compound & space group & case & method & remark & result & lab value \\
\hline
tetragonal mercury chloride HgCl & #139 & geometry from r2SCAN plus rVV10 nonlocal correlation & B3LYP & - & calculated band gap 3.60 eV & band gap 3.5 eV \\
Ba2AuAs & Fm-3m & on the lattice of Ba2AuSb & DFT-HSE06 & - & calculated smallest direct gap 1.289 eV & - \\
triclinic BaP₁₀Si₇ & #1 & O substitutional on P (O_P), 1a site at (0.54, 0.17, 0.91) & DFT-HSE06 & - & transition level above valence band (+1/0) 1.35 eV; transition level below conduction band (+1/0) 0.03 eV & - \\
SiP & C2/m & - & r2SCAN+rVV10 shifted to the HSE06 gap & - & refractive index at long wavelengths 3.00; electronic permittivity 9.02; refractive index at 589 nm 3.31; birefringence at long wavelengths 0.214; birefringence at 589 nm 0.242; onset of direct absorption at 1 per μm 2.31 eV & - \\
trigonal calcium zinc antimonide CaZn₂Sb₂ & #164 & Ho substitutional on Ca (Ho_Ca) & DFT-HSE06 & further charges may be stable; 4f levels left out & transition level above valence band (+1/0) 0.50 eV; transition level below conduction band (+1/0) 0.00 eV & - \\
rhombohedral iridium boride Ir₄B & #166 & - & DFT-HSE06 & - & density of states within about 0.2 eV of the Fermi level 0.579 states/eV per atom & - \\
GeIr2O7 & C2221 & - & r2SCAN+rVV10 & - & magnetic moment 0.00 μB per atom & - \\
orthorhombic hafnium copper carbide Hf₆CuC₄ & #63 & - & DFT-r2SCAN & - & states at the Fermi level 0.31 per eV per atom & - \\
monoclinic platinum manganese telluride PtMnTe₄ & #10 & - & rVV10 & not the ground state & bulk modulus 41 GPa & - \\
orthorhombic barium gadolinium telluride BaGd₂Te₄ & #62 & - & r2SCAN+rVV10 & - & band centre from the valence band top (filled shells, Te 5s) -10.27 eV; electrons per atom (filled shells, Te 5p) 4.8; band centre from the valence band top (filled shells, Te 5p) -1.87 eV & - \\
monoclinic lanthanum scandium indium oxide La₂ScInO₆ & #14 & - & DFT-r2SCAN & - & electrons per atom (filled shells, La 5d) 1.2; band centre from the valence band top (filled shells, La 5d) -2.15 eV; electrons per atom (filled shells, La 4f) 0.2; band centre from the valence band top (filled shells, La 4f) -1.33 eV; electrons per atom (filled shells, Sc 3d) 1.2; band centre from the valence band top (filled shells, Sc 3d) -2.13 eV & - \\
CuAl₂ (101) [I4/mcm] deposited on Ac (100) [Fm3̄m] & - & - & r2SCAN+rVV10 & - & work of separation 2.25 J/m²; shortest distance across 2.93 Å; contact potential 1.93 eV & - \\
tetragonal calcium iridium germanide CaIrGe₃ & #107 & - & DFT-r2SCAN & - & unscreened plasma energy of free electrons 4.20 eV; least unscreened plasma energy over polarisations 3.81 eV; lowest plasmon 17.17 eV; plasmonic quality −ε1/ε2 at 633 nm 0.58; sunlight absorbed by an opaque piece 41 %; daylight through a 10 nm film 33 % & - \\
orthorhombic Sr₆RhPd intermetallic & #38 & - & r2SCAN+rVV10 & - & permittivity at 633 nm (ε1) -4.7; permittivity at 633 nm (ε2) 9.9 & - \\
tetragonal AgCdCuS₄Si & #82 & - & DFT-PBEsol & doubtful & mean electronic relative permittivity 7.637; mean lattice thermal conductivity at 300 K 1.865 W/(m K); lattice thermal conductivity across the c axis at 300 K 2.015 W/(m K); lattice thermal conductivity along the c axis at 300 K 1.564 W/(m K); mean lattice thermal conductivity at 300 K with a single isotope of each element 1.874 W/(m K); long-wavelength refractive index (mean over directions) 2.764 & - \\
orthorhombic S₂Sc₃Si & #71 & +1% biaxial strain parallel to (001), zero out-of-plane strain & DFT-r2SCAN & - & mean distance to the nearest neighbour 2.663 Å; shortest distance from S to its first shell of neighbours 2.674 Å; longest distance from S to its first shell of neighbours 2.682 Å & - \\